According to r2SCAN+rVV10, MgHfN2 in R-3m has a cell volume per atom of 11.1 A^3/atom. According to DFT (r2SCAN), pyrite iridium oxide has an average linear thermal expansion coefficient at 1000 K of 5.5 ppm/K and an average linear thermal expansion coefficient at 1300 K of 5.5 ppm/K. According to DFT (r2SCAN), AlGaN₂(101̄0) covered by Hf₂Ga has an interface energy of -0.77 J/m^2. At the hybrid DFT (HSE06) level, monoclinic lithium titanium pyrophosphate (LiTiP₂O₇) in P2₁, #4 shows a calculated direct band gap of 3.19 eV. According to r2SCAN+rVV10 with HSE06 band edges, Pmn21 Cu3PSe4(010) on P63/mmc SrAgP(0001) has a valence-band edge of the film above that of the substrate of -0.90 eV and a conduction-band edge of the film above that of the substrate of -0.77 eV. According to DFT (r2SCAN), cubic PtMg₃Ba in Pm3̄m, #221 has a magnetic moment on the barium atom of 0.12 μB and a magnetic moment on the platinum atom of 0.07 μB. According to DFT (r2SCAN), orthorhombic ZnRu₃Ti₄ in Pmmm, #47 has a mean imaginary part of the interband dielectric function from 800 to 2500 nm of 27. At the DFT (r2SCAN) level, monoclinic scandium niobate (ScNbO₄) in C2/m, #12 (evaluated at temperature T = 300 K) shows an a-axis lattice thermal conductivity of a single 100 nm grain of 4.7 W m⁻¹ K⁻¹, a κ_L ∥ b (within one 100 nm grain) of 9.6 W m⁻¹ K⁻¹ and an intragranular κ_lat along the c axis (grain size 100 nm) of 4.2 W m⁻¹ K⁻¹. At the r2SCAN shifted to the HSE06 gap level, orthorhombic IrPr₃O₇ in Cmcm, #63 shows a long-wavelength refractive index of 2.37, an optical dielectric constant of 5.63, a refractive index n (λ = 589 nm) of 2.58, a birefringence Δn at long wavelengths of 0.065, a Δn at 589 nm of 0.355 and a direct absorption edge (α = 1 μm⁻¹) of 1.39 eV. At the HSEsol level, trigonal BeSrPH in P3m1, #156 shows a wavenumber of the lowest-lying optical phonon at the Brillouin zone centre (negative if imaginary) of 197.8 cm⁻¹. According to r2SCAN+rVV10, orthorhombic Ag₃SeF₂ in Immm, #71 has a shear elastic modulus of 9 GPa and a Young's modulus of elasticity of 25 GPa. At the r2SCAN+rVV10 level, the SrNb₄O₆(001)/MgTa₂O₆(100) interface (remark: this method failed a lab check: work of separation) shows a work of interfacial separation of 1.25 J/m^2.